CrNi5Pt6 (Immm, no. 71) | r²SCAN | asymmetry parameter of the electric field gradient at Cr: 0.09
AlCr2Se4 (Fd-3m, no. 227) | r²SCAN | asymmetry parameter of the electric field gradient at Se: 0.00
WFe2Pt (I-4m2) | r²SCAN | asymmetry parameter of the electric field gradient at W: 0.00
Zr2MnFe (P4/mmm, no. 123) | r²SCAN | asymmetry parameter of the electric field gradient at Fe: 0.00
Y3RhPt2Zn2Sn (Amm2, no. 38) | r²SCAN | asymmetry parameter of the electric field gradient at Sn: 0.97
ScCrRh2 (P4/mmm) | r²SCAN | asymmetry parameter of the electric field gradient at Rh: 0.45
ScZrRhAu (P4mm) | r²SCAN | asymmetry parameter of the electric field gradient at Rh: 0.00
SrPdCuSi2 (I-4m2) | r²SCAN | asymmetry parameter of the electric field gradient at Cu: 0.00 | magnitude of the Cu quadrupole coupling constant: 3.79 MHz | highest NQR transition frequency for Cu: 1.90 MHz | Vzz at the Si nucleus: 1.93 ×10²¹ V/m² | asymmetry parameter of the electric field gradient at Si: 0.05